Within r²SCAN, La₃IrIn₃Ge₂ in P-62m is found to have an E_above_hull of 0.0 meV per atom, an E_coh of 4.60 eV atom⁻¹, a DOS at the Fermi level of 0.26 per eV per atom, an unrenormalised electronic heat capacity coefficient of 5.40 mJ/(mol K²), a volumetric mass density of 8.24 g/cc and a ΔH_f (incl. SOC) of -0.842 eV atom⁻¹.

BaAgAl in C2/m was studied in r²SCAN, where its E_above_hull equals 47 meV per atom, its E_coh equals 3.08 eV atom⁻¹, its DOS at the Fermi level equals 0.61 per eV per atom, its unrenormalised electronic heat capacity coefficient equals 4.32 mJ/(mol K²) and its volumetric mass density equals 5.15 g/cc.

Rb₄KMg₃F₁₂ in Im-3m was studied in r²SCAN, where its E_above_hull equals 74 meV per atom, its E_coh equals 4.17 eV atom⁻¹, its DOS at the Fermi level equals 0.66 per eV per atom, its unrenormalised electronic heat capacity coefficient equals 31.4 mJ/(mol K²) and its volumetric mass density equals 3.66 g/cc.

Within r²SCAN, CaNiSi2 in Cmcm is found to have an E_above_hull of 0.0 meV per atom, an E_coh of 4.63 eV atom⁻¹, a DOS at the Fermi level of 0.39 per eV per atom, an unrenormalised electronic heat capacity coefficient of 3.68 mJ/(mol K²) and a volumetric mass density of 3.86 g/cc.

Within r²SCAN+rVV10, BaLa2P in R3m is found to have an E_above_hull of 85 meV per atom, an E_coh of 4.39 eV atom⁻¹, a DOS at the Fermi level of 1.07 per eV per atom, an unrenormalised electronic heat capacity coefficient of 10.12 mJ/(mol K²) and a volumetric mass density of 4.65 g/cc.

Within r²SCAN, NiRh₆Al₅ in Cmmm is found to have an E_above_hull of 0.0 meV per atom, an E_coh of 5.59 eV atom⁻¹, a DOS at the Fermi level of 0.23 per eV per atom, an unrenormalised electronic heat capacity coefficient of 6.6 mJ/(mol K²) and a volumetric mass density of 8.58 g/cc.

NdRhSi₂ in Cmcm was studied in r²SCAN, where its E_above_hull equals 6 meV per atom, its DOS at the Fermi level equals 0.44 per eV per atom, its unrenormalised electronic heat capacity coefficient equals 4.16 mJ/(mol K²) and its volumetric mass density equals 6.77 g/cc.

Within r²SCAN, YRhAg₂ in I4/mmm is found to have an E_above_hull of 23 meV per atom, an E_coh of 4.24 eV atom⁻¹, a DOS at the Fermi level of 0.30 per eV per atom, an unrenormalised electronic heat capacity coefficient of 2.88 mJ/(mol K²) and a volumetric mass density of 9.26 g/cc.

CaIr₃Si₇ in R-3c was studied in r²SCAN, where its E_above_hull equals 0.0 meV per atom, its E_coh equals 5.77 eV atom⁻¹, its DOS at the Fermi level equals 0.24 per eV per atom, its unrenormalised electronic heat capacity coefficient equals 6.3 mJ/(mol K²), its volumetric mass density equals 8.10 g/cc and its ΔH_f (incl. SOC) equals -0.659 eV atom⁻¹.

EuRhTeO₆ in P-31c was studied in r²SCAN, where its E_above_hull equals 0.0 meV per atom, its E_coh equals 4.73 eV atom⁻¹, its DOS at the Fermi level equals 0.35 per eV per atom, its unrenormalised electronic heat capacity coefficient equals 7.38 mJ/(mol K²), its volumetric mass density equals 6.71 g/cc and its ΔH_f (incl. SOC) equals -1.734 eV atom⁻¹.

MgV6O15 in Cm was studied in r²SCAN, where its E_above_hull equals 50 meV per atom, its E_coh equals 5.85 eV atom⁻¹, its DOS at the Fermi level equals 0.11 per eV per atom, its unrenormalised electronic heat capacity coefficient equals 5.7 mJ/(mol K²) and its volumetric mass density equals 3.68 g/cc.

Within r²SCAN, AgGaAl₆ in P4/mmm is found to have an E_above_hull of 142 meV per atom, an E_coh of 3.28 eV atom⁻¹, a DOS at the Fermi level of 0.40 per eV per atom, an unrenormalised electronic heat capacity coefficient of 7.52 mJ/(mol K²) and a volumetric mass density of 4.19 g/cc.

Zr₂Nb₂Ru in I4/mmm was studied in r²SCAN, where its E_above_hull equals 29 meV per atom, its E_coh equals 6.37 eV atom⁻¹, its DOS at the Fermi level equals 0.93 per eV per atom, its unrenormalised electronic heat capacity coefficient equals 11.00 mJ/(mol K²) and its volumetric mass density equals 8.38 g/cc.

Within r²SCAN, Pd₄Sb in P-1 is found to have an E_above_hull of 6 meV per atom, an E_coh of 4.14 eV atom⁻¹, a DOS at the Fermi level of 0.46 per eV per atom, an unrenormalised electronic heat capacity coefficient of 5.40 mJ/(mol K²), a volumetric mass density of 11.27 g/cc and a ΔH_f (incl. SOC) of -0.346 eV atom⁻¹.

Y₃Mg₃IrCuGa in P-6 was studied in r²SCAN, where its E_above_hull equals 10 meV per atom, its E_coh equals 3.99 eV atom⁻¹, its DOS at the Fermi level equals 0.75 per eV per atom, its unrenormalised electronic heat capacity coefficient equals 15.93 mJ/(mol K²), its volumetric mass density equals 5.68 g/cc and its ΔH_f (incl. SOC) equals -0.501 eV atom⁻¹.

Au₄Sn₂GeBi in I4/mmm was studied in r²SCAN, where its E_above_hull equals 91 meV per atom, its E_coh equals 3.28 eV atom⁻¹, its DOS at the Fermi level equals 0.44 per eV per atom, its unrenormalised electronic heat capacity coefficient equals 8.32 mJ/(mol K²), its volumetric mass density equals 11.87 g/cc and its ΔH_f (incl. SOC) equals 0.038 eV atom⁻¹.

Within r²SCAN, Pd₅Pt₂Ga₃ in C2/m is found to have an E_above_hull of 2 meV per atom, an E_coh of 4.62 eV atom⁻¹, a DOS at the Fermi level of 0.28 per eV per atom, an unrenormalised electronic heat capacity coefficient of 6.6 mJ/(mol K²), a volumetric mass density of 12.75 g/cc and a ΔH_f (incl. SOC) of -0.571 eV atom⁻¹.

Within r²SCAN+rVV10, NbWTe₄ in Cm is found to have an E_above_hull of 18 meV per atom, an E_coh of 4.51 eV atom⁻¹, a DOS at the Fermi level of 0.38 per eV per atom, an unrenormalised electronic heat capacity coefficient of 5.40 mJ/(mol K²), a volumetric mass density of 8.34 g/cc and a ΔH_f (incl. SOC) of -0.304 eV atom⁻¹.

MgHf₅Ir₆ in Immm was studied in r²SCAN, where its E_above_hull equals 58 meV per atom, its E_coh equals 7.30 eV atom⁻¹, its DOS at the Fermi level equals 0.49 per eV per atom, its unrenormalised electronic heat capacity coefficient equals 13.9 mJ/(mol K²), its volumetric mass density equals 16.88 g/cc and its ΔH_f (incl. SOC) equals -0.945 eV atom⁻¹.

Within r²SCAN+rVV10, BaSe3 in P4mm is found to have an E_above_hull of 97 meV per atom, an E_coh of 3.75 eV atom⁻¹, a DOS at the Fermi level of 0.13 per eV per atom, an unrenormalised electronic heat capacity coefficient of 1.24 mJ/(mol K²) and a volumetric mass density of 5.38 g/cc. In the lab, BaSe3 (BaS3 type, P-421m) shows a density of 5.52 g/cm³ (X-ray powder diffraction).

MgHfCu₄ in F-43m was studied in r²SCAN, where its E_above_hull equals 8 meV per atom, its E_coh equals 4.09 eV atom⁻¹, its DOS at the Fermi level equals 0.28 per eV per atom, its unrenormalised electronic heat capacity coefficient equals 4.02 mJ/(mol K²), its volumetric mass density equals 8.96 g/cc and its ΔH_f (incl. SOC) equals -0.146 eV atom⁻¹.

LaScRh₂Ga₂ in P-3m1 was studied in r²SCAN, where its E_above_hull equals 33 meV per atom, its E_coh equals 5.00 eV atom⁻¹, its DOS at the Fermi level equals 0.76 per eV per atom, its unrenormalised electronic heat capacity coefficient equals 10.68 mJ/(mol K²) and its volumetric mass density equals 7.43 g/cc.

Within r²SCAN, TiCrB₃ in Cmcm is found to have an E_above_hull of 48 meV per atom, an E_coh of 6.14 eV atom⁻¹, a DOS at the Fermi level of 0.46 per eV per atom, an unrenormalised electronic heat capacity coefficient of 5.40 mJ/(mol K²) and a volumetric mass density of 5.14 g/cc.

RbFeCrTe₃ in P2₁/m was studied in r²SCAN+rVV10, where its E_above_hull equals 11 meV per atom, its E_coh equals 3.42 eV atom⁻¹, its DOS at the Fermi level equals 0.19 per eV per atom, its unrenormalised electronic heat capacity coefficient equals 2.64 mJ/(mol K²), its volumetric mass density equals 5.34 g/cc and its ΔH_f (incl. SOC) equals -0.576 eV atom⁻¹.